r2SCAN+D3(BJ) predicts that rhombohedral La<sub>2</sub>CuZn [R3m] (remark: without LO-TO splitting) has a top optical phonon of 190 cm⁻¹.

DFT (r2SCAN) gives MnNi3 [I4/mmm] a bulk modulus of 189 GPa.

r2SCAN with HSE06 band edges gives the Tl/CdTe(110) metal-semiconductor junction (remark: this method failed a lab check: a barrier's change between two contacts on one III–V crystal; this method failed a lab check: a barrier's change between two nitrides or other such compounds on Si or Ge) an electron barrier of 0.297 eV and a hole barrier of 0.946 eV.

r2SCAN+rVV10 shifted to the HSE06 gap gives monoclinic C<sub>10</sub>H<sub>2</sub>N<sub>4</sub>O<sub>8</sub>Pb<sub>3</sub> [C2/c] a refractive index at long wavelengths of 1.92, an electronic permittivity of 3.69, a refractive index at 589 nm of 1.98, a birefringence at long wavelengths of 0.129, a birefringence at 589 nm of 0.139 and a Abbe number of 23.

hybrid DFT (HSE06) gives tetragonal HfRh<sub>2</sub>Cu [P4/mmm] a bulk modulus of 204 GPa.

a dielectric-dependent hybrid+SOC gives LaAl0.25Sc0.75O3/La0.5Y0.5ScO3 on GdScO3(001) (remark: this method failed a lab check: barrier for electrons) an electron barrier from the first layer into the second of 0.012 eV.

r2SCAN+U gives Cr2SiO4 [Fddd] (at 300 K) a frequency below which heat is carried (50%) of 88 cm-1 and a frequency below which heat is carried (90%) of 208 cm-1.

r2SCAN+rVV10 predicts that triclinic C<sub>14</sub>H<sub>12</sub>ClNO<sub>2</sub> [P-1] has a nearest neighbours (H–O) of 1.01 Å, a nearest neighbours (H–N) of 1.02 Å, a nearest neighbours (C–H) of 1.08 Å, a nearest neighbours (C–O) of 1.25 Å, a nearest neighbours (C–N) of 1.37 Å and a nearest neighbours (C–C) of 1.38 Å.

DFT (r2SCAN) gives FeGaGe2 [Cmmm] a net moment of 0.00 μB per atom.

DFT (r2SCAN) gives Hf2BN [Cmcm] a density of 12.92 g/cm³, an energy above competing phases of 62 meV/atom, a cohesive energy of 7.32 eV/atom and a states at Fermi level of 0.23 per eV per atom.

DFT (r2SCAN) gives trigonal Sc<sub>2</sub>Ir<sub>3</sub>Ga [P-3m1] an interband ε2 (3 eV) of 9.9 and an interband ε2 (5 eV) of 16.

r2SCAN+rVV10 gives amorphous Ti48La32Nb20 oxide (remark: a learned potential made the glass) an electronic dielectric constant of 4.79 and a static dielectric constant of 25.0.

r2SCAN+DMFT at 600 K with a fixed double counting gives tetragonal La<sub>4</sub>NiTi<sub>2</sub>N<sub>7</sub> [I4mm] a magnetic ions' share of the states at the poorer edge of the gap by DMFT, taken as 0 if there is no gap or a wide band sets it of 0.00 %.

DFT (r2SCAN) gives tetragonal HfNbCu<sub>2</sub> [P4mm] (remark: the magnetic order is undecided) a largest atomic moment of 0.13 μB, a magnetisation of 0.01 T and a size of the spin polarisation at Fermi level of 6 %.

r2SCAN+rVV10 predicts that monoclinic Bi<sub>2</sub>WO<sub>4</sub>(TeO<sub>3</sub>)<sub>2</sub> [C2/c] has a bulk modulus of 63 GPa.

hybrid DFT (HSE06) gives Rb3CuI2 [Immm] a calculated band gap of 2.67 eV.

HSE06+SOC predicts that holes in AgCoS2 [R-3m] has a highest power factor over relaxation time (300 K) of 7.3 ×10¹⁰ W/(m K² s), a highest power factor over relaxation time (600 K) of 22 ×10¹⁰ W/(m K² s) and a highest power factor over relaxation time (900 K) of 39 ×10¹⁰ W/(m K² s).

DFT (r2SCAN) gives tetragonal CaCu<sub>2</sub>Ga<sub>2</sub> [I4/mmm] a mean Bader basin volume (Ca) of 14.0 Å³, a mean Bader basin volume (Cu) of 17.1 Å³ and a mean Bader basin volume (Ga) of 19.9 Å³.

DFT (r2SCAN) gives the PtAl<sub>2</sub>/AlGaAs<sub>2</sub>(110) metal-semiconductor junction an interface energy of 0.92 J/m².

DFT (r2SCAN) gives orthorhombic Y<sub>2</sub>Zn<sub>5</sub>Al<sub>3</sub> [Ibam] a volume of 18.2 Å³ per atom.

DFT (r2SCAN) predicts that RbRh(SeO4)2 [R-3] has an energy above hull of 3 meV/atom, a cohesive energy of 3.80 eV/atom and a density of 4.34 g/cm³.

r2SCAN+SOC gives electron carriers in orthorhombic BaCaMgTe<sub>3</sub> [Cmcm] a highest power factor over relaxation time (300 K) of 3.0 ×10¹⁰ W/(m K² s), a highest power factor over relaxation time (600 K) of 8.4 ×10¹⁰ W/(m K² s) and a highest power factor over relaxation time (900 K) of 15 ×10¹⁰ W/(m K² s).

r2SCAN+U predicts that Rb₄NaPu₃O₈ [C2/m, monoclinic] has an energy above hull of 0.0 meV/atom and a density of 7.12 g/cm³.

hybrid DFT (HSE06) predicts that monoclinic Ga<sub>4</sub>NbO<sub>8</sub> [C2/m] has an electronic permittivity of 4.34, a refractive index of 2.08, a birefringence of 0.466, a reflectance below the gap of 0.123 and an electronic polarisability of 18.8 Å³ per formula unit.